Sn2Sb2Te3Se2 (Cm) / PBEsol+D3(BJ) / volume of the unit cell (Z = 2): 518.6 Å³
Li2IrBr6 (P-31m) / SCAN+rVV10 / volume of the unit cell: 220.8 Å³ / number of formula units Z: 1
ZnSnPBi (Cc) / PBEsol / volume of the unit cell: 439.1 Å³ / number of atoms in the cell: 16
C₉H₈N₂S₅ (P1̄) / r2SCAN+rVV10 / volume of the unit cell (Z = 2): 610.1 Å³
sodium strontium niobium phosphide (Na₅SrNbP₄) (Cmc2₁) / HSE06 / volume of the unit cell: 1104 Å³ / number of atoms in the cell: 44
Ti4NbVSi4 (P4/m) / PBEsol / volume of the unit cell: 146.2 Å³ / number of atoms in the cell: 10
rocksalt europium telluride / HSE06 / volume of the unit cell: 291.9 Å³ / number of atoms in the cell: 8
BaPdSe2 (Cmcm) / r2SCAN / volume of the unit cell (Z = 4): 460.2 Å³
Cu4In3Bi (Pmm2) / MACE-MPA-0 (machine-learned potential) / volume of the unit cell: 159.4 Å³ / number of formula units Z: 1 / volume per atom: 19.92 Å³
Mg3CoO6 (R-3) / PBEsol / volume of the unit cell (hexagonal axes): 603.7 Å³ / number of formula units Z: 6
strontium hexafluorosilicate (SrSiF₆) (Fm3̄m) / LDA / volume of the unit cell: 525.4 Å³ / number of formula units Z: 4
Zr₆Cr₃NiIr₂ intermetallic (Cmmm) / r2SCAN+rVV10 / volume of the unit cell (24 atoms): 413.5 Å³
tantalum rhodium selenide (Ta₆RhSe₂) (I4/mmm) / rev-vdW-DF2 / volume of the unit cell (18 atoms): 328.0 Å³
Ca7Ir16NbO48 (C2/m) / r2SCAN / volume of the unit cell (144 atoms): 1800 Å³
AuO (C2/m) / r2SCAN+D3(BJ) / volume of the unit cell (Z = 4): 120.9 Å³
FeBr₂·4H₂O (P2₁/c) / r2SCAN+U+rVV10 / volume of the unit cell (30 atoms): 343.5 Å³ / volume per atom: 11.45 Å³
HPbSI (C2/m) / LDA / volume of the unit cell: 378.3 Å³ / number of atoms in the cell: 16
iridium nickel silicide (IrNiSi) (P4/nmm) / BEEF-vdW / volume of the unit cell (6 atoms): 75.90 Å³
L12 HfRh₃ / PBE / volume of the unit cell (4 atoms): 61.33 Å³ / volume per atom: 15.33 Å³
calcium aluminum bismuth oxide (Ca₂AlBiO₆) (R3) / PBEsol / volume of the unit cell (hexagonal axes, 30 atoms): 381.3 Å³ / volume per atom: 12.71 Å³
ZrNiCuSi2 (I-4m2) / PBEsol / volume of the unit cell: 136.8 Å³ / number of formula units Z: 2
Li2SiOS2 (Cmc21) / HSE06+D3 / volume of the unit cell: 371.5 Å³ / number of atoms in the cell: 24
PbVO₂(SeO₃)F (Pbca) / AM05 / volume of the unit cell: 1063 Å³ / number of atoms in the cell: 72
niobium triselenide (NbSe₃) (P2₁/m) / r2SCAN+D4 / volume of the unit cell: 527.0 Å³ / number of formula units Z: 6 / volume per atom: 21.96 Å³
Ti₂PdAuGa₄ intermetallic (Amm2) / PBEsol / volume of the unit cell (Z = 2): 253.4 Å³
rock-salt LiBr (Fm-3m) / HSEsol / volume of the unit cell: 158.6 Å³ / number of formula units Z: 4
Ca₄PAsI₂ (P2/m) / HISS+SOC / volume of the unit cell: 244.4 Å³ / number of atoms in the cell: 8
KAgSiF6 (P312) / PET-MAD-S 1.6 (machine-learned potential) / volume of the unit cell (Z = 1): 142.8 Å³
Mn₄Ni intermetallic (I4/m) / r2SCAN / volume of the unit cell: 137.6 Å³ / number of atoms in the cell: 10
strontium nickel ruthenium silicide (SrNiRuSi₂) (I4̄m2) / r2SCAN / volume of the unit cell: 175.3 Å³ / number of atoms in the cell: 10
Li2CdSnS4 (I-42m) / r2SCAN / volume of the unit cell: 362.5 Å³ / number of atoms in the cell: 16
indium tin fluoride (In₂SnF₄) (I4/mmm) / vdW-DF2 / volume of the unit cell (Z = 2): 304.3 Å³